DFT results

formula  space group  functional  frequency of the lowest Γ-point optical mode (negative values denote imaginary frequencies) [1/cm]
In2GaAlSb4  P-42m  LDA  38.86